Calculated properties

With r2SCAN+rVV10, we obtain for EuLuCuTe3 in Cmcm, orthorhombic a heat of formation of -1.33 eV/atom.
Calculations on Nb2GaC in R-3m, rhombohedral with HSE06 hybrid DFT yield a heat of formation of -0.59 eV/atom.
Calculations on La5Ti2O12 in C2/m, monoclinic with r2SCAN meta-GGA yield a heat of formation of -3.52 eV/atom.
With r2SCAN+rVV10, we obtain for C20H14 in P21, monoclinic a heat of formation of 0.09 eV/atom.
Calculations on Li4CrPaO6 in C2, monoclinic with r2SCAN+U yield a heat of formation of -2.75 eV/atom.
With MS-PBEl, we obtain for Pt4Mg3In5 in P-43m, cubic a heat of formation of -0.58 eV/atom.
Calculations on Cu3In4 in Cmmm, orthorhombic with PET-OMAD-S (machine-learned potential) yield a heat of formation of 0.07 eV/atom.
With r2SCAN meta-GGA, we obtain for Sr2NiPt4Si3 in P-4m2, tetragonal a heat of formation of -0.85 eV/atom.
Calculations on Nb2W5 in R-3m, rhombohedral with r2SCAN meta-GGA yield a heat of formation of -0.05 eV/atom.
With r2SCAN meta-GGA, we obtain for Ba4Au8SnBiAs6 in I-42m, tetragonal a heat of formation of -0.62 eV/atom.
With DFT (PBEsol), we obtain for Cd2Hf3O8 in C2/m a heat of formation of -2.79 eV/atom.
Calculations on La2VIr4Si3 in P-4m2, tetragonal with r2SCAN meta-GGA yield a heat of formation of -1.02 eV/atom.